Task: estimate the DFT-HSE06 result for Y3Ga3Al2O12 garnet.
Answer: calculated least direct gap 5.74 eV and calculated band gap with spin-orbit coupling 5.73 eV

Q: What does r2SCAN+rVV10 give for S2 Sr3 Te1 [P-3m1]?
A: The rms displacement along one axis at 0 K (Sr) is 0.043 Å, the rms displacement along one axis at 0 K (Te) is 0.039 Å and the rms displacement along one axis at 0 K (S) is 0.055 Å.